Task: estimate the r2SCAN + SOC result for p-type transport in WTiCaO6 (P-31c).
Answer: maximum S²σ/τ at room temperature 19 ×10¹⁰ W/(m K² s), maximum S²σ/τ at 600 K 26 ×10¹⁰ W/(m K² s) and maximum S²σ/τ at 900 K 28 ×10¹⁰ W/(m K² s)